According to r2SCAN, monoclinic Ru3NiAs8 (P2/m) has a plasma energy of 2.41 eV, an rms electron group velocity at EF of 3.09 ×10⁵ m/s, an interconnect figure of merit ρλ of 31.6 ×10⁻¹⁶ Ω m², a smallest intraband plasma frequency of 1.60 eV, a maximum Drude plasma frequency of 3.22 eV and a ρλ product along the best axis of 21.9 ×10⁻¹⁶ Ω m².
According to r2SCAN, CsCdP3O9 (Pnma) has a mean on-site force constant Φii of Cs of 36 N/m, a mean on-site force constant Φii of Cd of 141 N/m, a mean on-site force constant Φii of P of 1029 N/m and a mean on-site force constant Φii of O of 379 N/m.
According to r2SCAN, Sc6As5Te (C2/m) has a formation enthalpy of -1.57 eV atom⁻¹.
According to r2SCAN, tetragonal AgPt2Pd9 (P4/mmm) has a N(EF) including spin-orbit coupling of 1.51 per eV per atom.
According to r²SCAN with spin–orbit coupling, p-type carriers in orthorhombic AgK2As (Cmcm) has a maximum power factor per unit relaxation time (PF/τ) at 300 K of 13 ×10¹⁰ W/(m K² s), a maximum power factor per unit relaxation time (PF/τ) at 600 K of 21 ×10¹⁰ W/(m K² s) and a maximum power factor per unit relaxation time (PF/τ) at 900 K of 28 ×10¹⁰ W/(m K² s).
According to r²SCAN+rVV10 with HSE06 band edges, a S vacancy (V_S) in triclinic Pr3Rb3P4S16 (P-1) (site 2i at 0.27 0.08 0.7, in the growth that favours it most) (remark: further charges may be stable) has a formation energy (EF = Eg/2) of 0.90 eV.
According to r2SCAN, hexagonal CuMg15 (P-6m2) has an ε′(633 nm) of -34 and an Im(ε) at 633 nm of 10.
At the PBEsol level, trigonal InGeP (P3m1) shows a formation enthalpy of -0.01 eV atom⁻¹.